[PBE] B2BePt2 (space group I4/mmm, tetragonal): total magnetic moment per formula unit = 0.00 μB
[HSE06] scandium carbonate (Sc2(CO3)3) (space group R-3c, rhombohedral): total magnetic moment per formula unit = 0.00 μB
[r2SCAN] PtScSi2 (space group Pnma, orthorhombic): total magnetic moment per formula unit = 0.00 μB
[r2SCAN+rVV10] Ba5F4Po3 (space group P4/mmm, tetragonal): total magnetic moment per formula unit = 0.00 μB
[r2SCAN+rVV10] LiPSr (space group Pnma, orthorhombic): total magnetic moment per formula unit = 0.00 μB
[r2SCAN] PtCuSi (space group Pnma): total magnetic moment per formula unit = 0.00 μB
[r2SCAN+rVV10] CsO3Ru (space group P63/mmc, hexagonal): total magnetic moment per formula unit = 0.00 μB
[PBEsol] Co2Cu3Pt2 (space group I4mm, tetragonal) (remark: another spin order may be lower): total magnetic moment per formula unit = 4.03 μB
[HSE06] ZnBeO2 (space group I-42d): total magnetic moment per formula unit = 0.00 μB
[r2SCAN] Ca16CrSi7O32 (space group P1) (remark: the magnetic order is undecided): total magnetic moment per formula unit = 2.00 μB
[r2SCAN] GaO8Sc2V2 (space group C2/m, monoclinic) (remark: the magnetic order is undecided): total magnetic moment per formula unit = 3.00 μB
[r2SCAN] NaPd2H2 (space group I4/mmm): total magnetic moment per formula unit = 0.00 μB
[r2SCAN+rVV10] Na3YTi2Te6 (space group C2/m): total magnetic moment per formula unit = 2.00 μB
[r2SCAN] BiO6Sb3 (space group P-1, triclinic): total magnetic moment per formula unit = 0.00 μB
[HSE06] B3CCo2Gd2 (space group P1, triclinic) (remark: another spin order may be lower): total magnetic moment per formula unit = 16.65 μB
[r2SCAN] O5Sr2Y2 (space group Cmcm, orthorhombic): total magnetic moment per formula unit = 0.00 μB
[r2SCAN+U] Mg2Mo3O8 (space group P63mc): total magnetic moment per formula unit = 0.00 μB
[r2SCAN+rVV10] Sb3Sr (space group C2/m, monoclinic): total magnetic moment per formula unit = 0.00 μB
[AM05] Al4MnNi2Ru (space group P4/mmm, tetragonal) (remark: another spin order may be lower): total magnetic moment per formula unit = 2.17 μB
[r2SCAN] Al2O5Sn (space group Cm, monoclinic): total magnetic moment per formula unit = 0.00 μB
[r2SCAN] rutile vanadium dioxide (space group P42/mnm, tetragonal): total magnetic moment per formula unit = 1.00 μB
[LAK] Se4VZr (space group Pc, monoclinic) (remark: another spin order may be lower): total magnetic moment per formula unit = 1.01 μB
[r2SCAN] Sr(PF6)Cl (space group P4/nmm): total magnetic moment per formula unit = 0.00 μB
[r2SCAN+rVV10] NSZr2 (space group P-3m1, trigonal) (remark: the magnetic order is undecided): total magnetic moment per formula unit = 0.22 μB